compound & symmetry & theory & result \\
\hline
YNi5Ga7 & Imm2 & DFT (r2SCAN) & worst-axis resistivity scaling figure of merit ρ$_{0}$ × λ 40.0 ×10⁻¹⁶ Ω m² \\
Ag1 Mn1 N1 Ni2 & P4/mmm, tetragonal & DFT (r2SCAN) & worst-axis resistivity scaling figure of merit ρ$_{0}$ × λ 38.1 ×10⁻¹⁶ Ω m² \\
monoclinic Bi$_{7}$Cu$_{4}$S$_{12}$ & C2/m, no. 12 & DFT (r2SCAN) & worst-axis resistivity scaling figure of merit ρ$_{0}$ × λ 408 ×10⁻¹⁶ Ω m² \\
orthorhombic Ni$_{5}$GaAl$_{2}$ & Cmmm, no. 65 & DFT (r2SCAN) & worst-axis resistivity scaling figure of merit ρ$_{0}$ × λ 16.9 ×10⁻¹⁶ Ω m² \\
tetragonal CrZnAl$_{2}$ & I$\bar{4}$m2, no. 119 & DFT (r2SCAN) & worst-axis resistivity scaling figure of merit ρ$_{0}$ × λ 26.9 ×10⁻¹⁶ Ω m² \\
FeRh2 & P-3m1 & DFT (r2SCAN) & worst-axis resistivity scaling figure of merit ρ$_{0}$ × λ 17.4 ×10⁻¹⁶ Ω m² \\
triclinic YPd$_{7}$Au$_{4}$ & P$\bar{1}$, no. 2 & DFT (r2SCAN) & worst-axis resistivity scaling figure of merit ρ$_{0}$ × λ 24.4 ×10⁻¹⁶ Ω m² \\
tetragonal CuSnSb$_{2}$ & I$\bar{4}$2d, no. 122 & r2SCAN+rVV10 & worst-axis resistivity scaling figure of merit ρ$_{0}$ × λ 18.7 ×10⁻¹⁶ Ω m² \\
Hf10RuSb5 & I422 & DFT (r2SCAN) & worst-axis resistivity scaling figure of merit ρ$_{0}$ × λ 59.6 ×10⁻¹⁶ Ω m² \\
monoclinic LaYMo$_{2}$C$_{3}$ & Cm, no. 8 & DFT (r2SCAN) & worst-axis resistivity scaling figure of merit ρ$_{0}$ × λ 30.2 ×10⁻¹⁶ Ω m² \\
hexagonal CeMgPt & P$\bar{6}$2m, no. 189 & DFT (r2SCAN) & worst-axis resistivity scaling figure of merit ρ$_{0}$ × λ 22.3 ×10⁻¹⁶ Ω m²; spin polarization of the current -19 % \\
ZrVSe4 & C2/m & r2SCAN+rVV10 & worst-axis resistivity scaling figure of merit ρ$_{0}$ × λ 119 ×10⁻¹⁶ Ω m²; spin polarization of the current 30 % \\
Sc2BiSe & R3m & DFT (r2SCAN) & worst-axis resistivity scaling figure of merit ρ$_{0}$ × λ 48.0 ×10⁻¹⁶ Ω m² \\
hexagonal Mg$_{2}$Ni$_{7}$Al$_{12}$ & P$\bar{6}$, no. 174 & DFT (r2SCAN) & worst-axis resistivity scaling figure of merit ρ$_{0}$ × λ 28.8 ×10⁻¹⁶ Ω m² \\
hexagonal Ti$_{4}$SiAsN$_{2}$ & P$\bar{6}$m2, no. 187 & DFT (r2SCAN) & worst-axis resistivity scaling figure of merit ρ$_{0}$ × λ 25.8 ×10⁻¹⁶ Ω m² \\
orthorhombic Ni$_{8}$ZnGe$_{2}$ & Immm, no. 71 & DFT (r2SCAN) & worst-axis resistivity scaling figure of merit ρ$_{0}$ × λ 18.9 ×10⁻¹⁶ Ω m² \\
orthorhombic Mg$_{2}$Zr$_{3}$Ag$_{2}$ & Cmmm, no. 65 & DFT (r2SCAN) & worst-axis resistivity scaling figure of merit ρ$_{0}$ × λ 32.9 ×10⁻¹⁶ Ω m² \\
rhombohedral Y$_{8}$Sb$_{3}$PTe$_{4}$ & R$\bar{3}$m, no. 166 & r2SCAN+rVV10 & worst-axis resistivity scaling figure of merit ρ$_{0}$ × λ 28.5 ×10⁻¹⁶ Ω m² \\
hexagonal PtAgZn$_{6}$ & P$\bar{6}$m2, no. 187 & DFT (r2SCAN) & worst-axis resistivity scaling figure of merit ρ$_{0}$ × λ 10.3 ×10⁻¹⁶ Ω m² \\
rhombohedral Hf$_{3}$V$_{8}$Al & R3m, no. 160 & DFT (r2SCAN) & worst-axis resistivity scaling figure of merit ρ$_{0}$ × λ 21.0 ×10⁻¹⁶ Ω m²; spin polarization of the current -6 % \\
orthorhombic YNiCu$_{2}$Ga & Imm2, no. 44 & DFT (r2SCAN) & worst-axis resistivity scaling figure of merit ρ$_{0}$ × λ 20.4 ×10⁻¹⁶ Ω m² \\
triclinic Ni$_{4}$CuAl & P$\bar{1}$, no. 2 & DFT (r2SCAN) & worst-axis resistivity scaling figure of merit ρ$_{0}$ × λ 12.3 ×10⁻¹⁶ Ω m²; spin polarization of the current 62 % \\
orthorhombic Nb$_{5}$Ru$_{6}$Sb & Immm, no. 71 & DFT (r2SCAN) & worst-axis resistivity scaling figure of merit ρ$_{0}$ × λ 39.4 ×10⁻¹⁶ Ω m² \\
La2O & P4/mmm & DFT (r2SCAN) & worst-axis resistivity scaling figure of merit ρ$_{0}$ × λ 9.70 ×10⁻¹⁶ Ω m² \\